Calculated properties

| formula | method | remark | result | expt. |
|---|---|---|---|---|
| cubic SrZrO₃(110)/SiO₂(100) [P4₁2₁2] heterojunction | r2SCAN+rVV10 with HSE06 band edges | - | ΔEv (film relative to the substrate) 1.15 eV; ΔEc (film relative to the substrate) -1.55 eV | - |
| LiZnN(110)/InP(110) heterojunction | r2SCAN+rVV10 with HSE06 band edges | - | ΔEv (film relative to the substrate) -0.226 eV; ΔEc (film relative to the substrate) 0.291 eV | - |
| CaCl₂(010)/PbSe(100) heterojunction | r2SCAN+rVV10 with HSE06 band edges | - | ΔEv (film relative to the substrate) -4.02 eV; ΔEc (film relative to the substrate) 2.72 eV | - |
| F-43m ZnS(110) on P63/mmc CuScO2(11-20) | r2SCAN+rVV10 with HSE06 band edges | - | ΔEv (film relative to the substrate) -0.314 eV; ΔEc (film relative to the substrate) -0.563 eV | - |
| F-43m GaAs(110) on F-43m ZnSe(110) | r2SCAN+rVV10 with HSE06 band edges | - | ΔEv (film relative to the substrate) 1.03 eV | the interface of GaAs with ZnSe: valence band offset = 1.05 eV (in size, (110) face, non-polar interface, XPS core levels) |
| Pm-3m ScF3(100) on Fd-3m ZnGa2O4(100) | r2SCAN+rVV10 with HSE06 band edges | - | ΔEv (film relative to the substrate) -2.06 eV; ΔEc (film relative to the substrate) 2.31 eV | - |
| CuAlTe₂(110)/cubic CdSe(110) heterojunction | r2SCAN+rVV10 with HSE06 band edges | - | ΔEv (film relative to the substrate) 0.88 eV; ΔEc (film relative to the substrate) 1.60 eV | - |
| RuTe₂(110)/HfS₃(001) heterojunction | r2SCAN+rVV10 with HSE06 band edges | - | ΔEv (film relative to the substrate) 0.98 eV; ΔEc (film relative to the substrate) -0.25 eV | - |
| F-43m InP(100) on Fd-3m Si(100) | r2SCAN+rVV10 with HSE06 band edges | - | ΔEv (film relative to the substrate) -0.42 eV; ΔEc (film relative to the substrate) -0.15 eV | the interface of Si with InP: valence band offset = 0.57 eV (Si's edge is the higher, photoemission), conduction band offset = 0.41 eV (Si's edge is the higher, (110) face, amorphous Si on InP(110), staggered gaps, photoemission) |
| Pna21 ZnCl2(010) on Fm-3m KCl(100) | r2SCAN+rVV10 with HSE06 band edges | - | ΔEv (film relative to the substrate) 0.693 eV; ΔEc (film relative to the substrate) -0.334 eV | - |
| AlInAs₂(001) [zincblende (100)]/InP(100) heterojunction, lattice match 2 | r2SCAN+rVV10 with dielectric-dependent hybrid r2SCAN band edges | not checked against measurements | ΔEv (film relative to the substrate) 0.19 eV; ΔEc (film relative to the substrate) 0.25 eV | - |
| tetragonal BaTiO₃(100)/LaCuOSe(102) heterojunction | r2SCAN+rVV10 with HSE06 band edges | - | ΔEv (film relative to the substrate) -2.38 eV; ΔEc (film relative to the substrate) -1.72 eV | - |
| Sr₃SiO(010)/t-HfO₂(001) heterojunction | r2SCAN+rVV10 with HSE06 band edges | - | ΔEv (film relative to the substrate) 5.54 eV; ΔEc (film relative to the substrate) -0.08 eV | - |
| CuInS₂(101)/Ge(110) heterojunction, lattice match 2 | r2SCAN+rVV10 with HSE06 band edges | - | ΔEv (film relative to the substrate) -0.856 eV; ΔEc (film relative to the substrate) -0.338 eV | - |
| TlBr(110)/monoclinic Al₂O₃(100) heterojunction, lattice match 2 | r2SCAN+rVV10 with HSE06 band edges | - | ΔEv (film relative to the substrate) 2.04 eV; ΔEc (film relative to the substrate) -2.75 eV | - |
| Sc₄C₃(100)/Bi₁₂GeO₂₀(100) heterojunction | r2SCAN+rVV10 with HSE06 band edges | - | ΔEv (film relative to the substrate) 2.80 eV | - |
| Ge₂Sb₂Te₅(0001)/BaGeO₃(001) heterojunction | r2SCAN+rVV10 with HSE06 band edges | - | ΔEv (film relative to the substrate) 2.57 eV; ΔEc (film relative to the substrate) -2.60 eV | - |
| KNdS₂(101̄4)/Ge(110) heterojunction | r2SCAN+rVV10 with HSE06 band edges | 4f levels left out | ΔEv (film relative to the substrate) -2.29 eV; ΔEc (film relative to the substrate) 0.110 eV | - |
| Pnnm InS(100) on Pnma YF3(010) | r2SCAN+rVV10 with HSE06 band edges | - | ΔEv (film relative to the substrate) 3.54 eV; ΔEc (film relative to the substrate) -4.89 eV | - |
| KLaO₂(101̄4)/AlP(110) heterojunction | r2SCAN+rVV10 with HSE06 band edges | - | ΔEv (film relative to the substrate) -1.69 eV; ΔEc (film relative to the substrate) 1.18 eV | - |
| RbDyS₂(101̄1)/In₄Se₃(100) heterojunction | r2SCAN+rVV10 with HSE06 band edges | 4f levels left out | ΔEv (film relative to the substrate) -1.20 eV; ΔEc (film relative to the substrate) 1.32 eV | - |
| cubic CdSe(100)/AcOBr(001) heterojunction | r2SCAN+rVV10 with HSE06 band edges | - | ΔEv (film relative to the substrate) 1.60 eV; ΔEc (film relative to the substrate) -2.19 eV | - |
| FeSi(100)/BaO₂(001) heterojunction | r2SCAN+rVV10 with HSE06 band edges | - | ΔEv (film relative to the substrate) 0.132 eV; ΔEc (film relative to the substrate) -2.27 eV | - |
| cubic CdS(110)/Sb₂Se₃(100) heterojunction | r2SCAN+rVV10 with HSE06 band edges | - | ΔEv (film relative to the substrate) -0.577 eV; ΔEc (film relative to the substrate) 0.192 eV | the interface of CdS with Sb2Se3: conduction band offset = 0.01 eV (Sb2Se3's edge is the higher, film, from valence band offset and separately derived band gaps, HAXPES Kraut method) |
| P21/m Zn3Mo2O9(001) on P63/m Si3N4(10-10) | r2SCAN+rVV10 with HSE06 band edges | - | ΔEv (film relative to the substrate) -1.04 eV; ΔEc (film relative to the substrate) -2.42 eV | - |
| BaO(100)/AlAs(110) heterojunction | r2SCAN+rVV10 with HSE06 band edges | - | ΔEv (film relative to the substrate) -1.36 eV; ΔEc (film relative to the substrate) -0.12 eV | - |
| BaO(100)/AgScSe₂(101̄2) heterojunction | r2SCAN+rVV10 with HSE06 band edges | - | ΔEv (film relative to the substrate) -0.90 eV; ΔEc (film relative to the substrate) 0.97 eV | - |
| KBr(110)/CuGaS₂(110) heterojunction | r2SCAN+rVV10 with HSE06 band edges | - | ΔEv (film relative to the substrate) -1.71 eV; ΔEc (film relative to the substrate) 1.63 eV | - |
| I-42d AgGaS2(110) on I-42d MgSiAs2(110) | r2SCAN+rVV10 with dielectric-dependent hybrid r2SCAN band edges | not checked against measurements | ΔEv (film relative to the substrate) -0.80 eV; ΔEc (film relative to the substrate) -0.13 eV | - |
| GeSe(100)/PbCl₂(001) heterojunction | r2SCAN+rVV10 with HSE06 band edges | - | ΔEv (film relative to the substrate) 2.37 eV; ΔEc (film relative to the substrate) -0.555 eV | - |
| PtP₂(100)/Mg₂NF(001) heterojunction | r2SCAN+rVV10 with HSE06 band edges | - | ΔEv (film relative to the substrate) 1.66 eV; ΔEc (film relative to the substrate) -0.254 eV | - |
| Fm-3m BaS(100) on I-42d CuGaS2(110) | r2SCAN+rVV10 with HSE06 band edges | - | ΔEv (film relative to the substrate) -0.912 eV; ΔEc (film relative to the substrate) -0.0305 eV | - |